r²SCAN gives Mn4FeGe3 (manganese iron germanide) [P-6c2, #188] a formation energy of -0.17 eV/atom.

r²SCAN predicts that AgCuScF6 (silver copper scandium fluoride) [C2/c, #15] has a formation energy of -2.71 eV/atom.

PBEsol gives silver antimony telluride [Pnma, #62] a formation energy of -0.03 eV/atom. Experiment gives AgSbTe2 (Fm-3m) a formation enthalpy of -44.5 kJ/mol (298 K, EMF).

HSE06+D3 predicts that Cu2BeSiTe4 [Pmn21] has a formation energy of -0.19 eV/atom.

r²SCAN+rVV10 predicts that C21H30CuF6Sb [R3, #146] has a formation energy of -0.37 eV/atom.

r²SCANh gives Ag2BaSiO4 [I222, #23] a formation energy of -2.04 eV/atom.

r²SCAN+SOC predicts that Sb2AsTe [R-3m, #166] (remark: doubtful: it includes the strain energy of another functional's geometry) has a formation energy of 0.07 eV/atom.

r²SCAN+rVV10 predicts that In2TeSe2 [I41md] has a formation energy of -0.58 eV/atom.

PET-OMAD-S (machine-learned potential) predicts that GeAs4S7 [P-3m1, #164] (remark: doubtful: it includes the strain energy of another functional's geometry) has a formation energy of -0.14 eV/atom.

r²SCAN+rVV10 predicts that Mg2Al2Se5 (magnesium aluminum selenide) [P-3m1, #164] has a formation energy of -1.21 eV/atom.

HSE06 predicts that V3Se4 (vanadium selenide) [C2/m, #12] (remark: not the ground state; doubtful: it includes the strain energy of another functional's geometry) has a formation energy of -1.03 eV/atom.

r²SCAN+rVV10 gives Y4Sb3P [Cmmm, #65] a formation energy of -1.48 eV/atom.

r²SCAN+D3(BJ) predicts that KB3S5 [P1] has a formation energy of -0.81 eV/atom.

r²SCAN+rVV10 predicts that InTe2 [C2/m] has a formation energy of -0.27 eV/atom.

r²SCAN predicts that Ba122 [I4/mmm, #139] has a formation energy of -0.68 eV/atom.

r²SCAN+rVV10 gives CoAlCl6 [C2/c] a formation energy of -1.39 eV/atom.

PBEsol gives Sc2BSe [P63/mmc, #194] a formation energy of -0.94 eV/atom.

r²SCAN gives TlZnF3 [P63/mmc] a formation energy of -2.35 eV/atom.

r²SCAN+rVV10 predicts that TlErSe2 (thallium erbium selenide) [R-3m, #166] has a formation energy of -1.60 eV/atom.

r²SCAN+U predicts that Sc2MnTeO8 [Cmmm, #65] has a formation energy of -2.49 eV/atom.

HSE06 predicts that ZnGe (zinc germanide) [Cm, #8] has a formation energy of 0.23 eV/atom.

r²SCAN+rVV10 gives Ba3SrSb3 (barium strontium antimonide) [P213, #198] a formation energy of -1.26 eV/atom.

LDA gives PdPtGe2Si2 [R-3m, #166] (remark: doubtful: it includes the strain energy of another functional's geometry) a formation energy of -0.31 eV/atom.

r²SCAN gives Na2CaIrO4 (sodium calcium iridium oxide) [P2/m, #10] a formation energy of -1.80 eV/atom.

r²SCAN+rVV10 predicts that PdBr4Cl [P-1, #2] has a formation energy of -0.21 eV/atom.

PBEsol gives CaMgAuAl [Cmc21] a formation energy of -0.55 eV/atom.

r²SCAN gives NiPdGe2Si2 [R-3m, #166] a formation energy of -0.13 eV/atom.

r²SCAN predicts that Sc2TiTaN4 (scandium titanium tantalum nitride) [P2/m, #10] has a formation energy of -1.91 eV/atom.

HSE06 gives Hf4ZrN4 (hafnium zirconium nitride) [I4/m, #87] a formation energy of -1.63 eV/atom.

r²SCAN gives Zr2Ni3P4 (zirconium nickel phosphide) [P-4m2, #115] a formation energy of -0.94 eV/atom.

r²SCAN+rVV10 gives K2MgMo2O8·2H2O [P-1, #2] a formation energy of -2.01 eV/atom.

r²SCAN predicts that EuMg3Ge3 [Cmcm] has a formation energy of -0.47 eV/atom.